DFT results

ZrSnSe4 in Imma by DFT-PBE -> cell volume V (24 atoms) 665.7 Å³
Ti4RhCo3 in P4/mmm, No. 123 by DFT-r2SCAN -> cell volume V 109.7 Å³, number of atoms in the cell 8
Y2Sc3N5 in I4/mmm, No. 139 by MACE-MPA-0 (machine-learned potential) -> cell volume V (20 atoms) 259.1 Å³
NbZn4 in R-3m, No. 166 by DFT-PBEsol -> cell volume V (hexagonal axes) 223.5 Å³, number of atoms in the cell 15
In2Au2Sn in P21/m by DFT-PBEsol -> cell volume V (Z = 2) 239.0 Å³
Mg2Ag3Al in Cmcm, No. 63 by DFT-r2SCAN -> cell volume V 423.6 Å³, number of formula units Z 4, volume per atom 17.65 Å³
antiperovskite Sr3SnO in Pm-3m by WC -> cell volume V 131.8 Å³, number of formula units Z 1
WTiMo2S8 in P-6m2 by GFN1-xTB (tight binding) (remark: doubtful: it relaxed to a cell whose proportions differ from the given one's by over 8%) -> cell volume V 208.4 Å³, number of formula units Z 1, volume per atom 17.37 Å³
CsRb3S2 in P-4m2, No. 115 by rMS-RPBEl -> cell volume V 266.0 Å³, number of formula units Z 1
Ba2Zr2AsP in Imma, No. 74 by HSE03 -> cell volume V 780.6 Å³, number of formula units Z 4
Sr7Ti6Ir2MoO24 in P1 by DFT-r2SCAN -> cell volume V (Z = 1) 481.2 Å³, volume per atom 12.03 Å³
InAl2N3 in Imm2, No. 44 by r2SCAN+D3(BJ) -> cell volume V 141.6 Å³, number of formula units Z 2, volume per atom 11.80 Å³
Li3BeF5 in P21 by DFT-r2SCAN -> cell volume V (18 atoms) 185.8 Å³
Sr3Ni4 in P-3m1, No. 164 by r2SCAN+rVV10 -> cell volume V (14 atoms) 359.1 Å³
ScZnGa in P-62m by BEEF-vdW -> cell volume V 160.8 Å³, number of formula units Z 3, volume per atom 17.87 Å³
NiCo2Si in Fm-3m, No. 225 by DFT-r2SCAN (remark: doubtful) -> cell volume V (16 atoms) 170.7 Å³, volume per atom 10.67 Å³
CdLaZnIn2 in I-4m2, No. 119 by DFT-PBEsol -> cell volume V 239.2 Å³, number of formula units Z 2, volume per atom 23.92 Å³
Ni2AuAl3 in P4/mmm, No. 123 by DFT-r2SCAN -> cell volume V 78.96 Å³, number of atoms in the cell 6
TiO2 in P3_121, No. 152 by AM05+U -> cell volume V (Z = 3) 183.8 Å³
Ga2S3 in R-3c, No. 167 by DFT-PBEsol -> cell volume V (hexagonal axes) 538.6 Å³, number of atoms in the cell 30
Lu2Te3 in R-3, No. 148 by r2SCAN+rVV10 -> cell volume V (hexagonal axes, Z = 6) 994.8 Å³
Co3NiSi2 in Pm by MACE-MPA-0 (machine-learned potential) -> cell volume V 128.0 Å³, number of atoms in the cell 12
RhVO4 in I4_1md, No. 109 by DFT-r2SCAN -> cell volume V 242.9 Å³, number of formula units Z 4, volume per atom 10.12 Å³
Hf2TaWC4 in P63/mmc by DFT-r2SCAN -> cell volume V 183.2 Å³, number of atoms in the cell 16